Calculated properties

HSE predicts that MgCd2Zn3Te6 [P3m1] has a volume of the unit cell (12 atoms) of 382.3 Å³. AM05 predicts that Hf2Pt3 [I4/mmm, No. 139] has a unit cell volume (10 atoms) of 171.1 Å³. MACE-MPA-0 (machine-learned potential) predicts that CeNi [Pm-3m, No. 221] has a unit cell volume of 39.37 Å³, a number of formula units Z of 1 and a volume per atom of 19.69 Å³. GGA-PBEsol gives Cd2HgSeTe2 [P3m1, No. 156] a unit cell volume (6 atoms) of 194.5 Å³. HSE predicts that ordered CdAl0.5In1.5S4 [R-3m, No. 166] has a unit-cell volume (hexagonal axes) of 933.1 Å³, a number of atoms in the cell of 42 and a volume per atom of 22.22 Å³. r²SCAN gives Ba3Zr3In2C2 [P-4m2, No. 115] a unit cell volume of 259.9 Å³ and a number of formula units Z of 1. DFT-LDA gives In3Al3PAs5 [P3m1, No. 156] a cell volume (Z = 1) of 293.5 Å³ and a volume per atom of 24.46 Å³. PET-MAD-S 1.6 (machine-learned potential) gives LaYBr3Cl3 [P-6, No. 174] a unit-cell volume (8 atoms) of 219.3 Å³ and a volume per atom of 27.41 Å³. SevenNet-0 (machine-learned potential) predicts that Sn2Ge [Fm-3m, No. 225] has a unit cell volume (12 atoms) of 338.9 Å³. optB88-vdW gives AuCu3-type YSn3 [Pm-3m] a cell volume of 105.4 Å³ and a number of formula units Z of 1. LAK gives MgBe2P2 [P-3m1, No. 164] a unit cell volume of 71.24 Å³ and a number of formula units Z of 1. r²SCAN+rVV10 predicts that Li3YI6 [C2/m, No. 12] has a unit cell volume of 662.8 Å³ and a number of formula units Z of 2. HSEsol gives Au3InCl6 [R-3, No. 148] a unit cell volume (hexagonal axes) of 903.3 Å³, a number of atoms in the cell of 30 and a volume per atom of 30.11 Å³. PET-OMAD-S (machine-learned potential) predicts that BaAu2Zn2 [I4/mmm] has a volume of the unit cell (10 atoms) of 221.2 Å³. r²SCAN predicts that Sr2Rh3 [Cmce, No. 64] has a cell volume V of 448.6 Å³ and a number of atoms in the cell of 20. r²SCAN+U predicts that Rb2KNi2F7 [I4/mmm] has a volume of the conventional unit cell of 357.6 Å³ and a number of formula units Z of 2.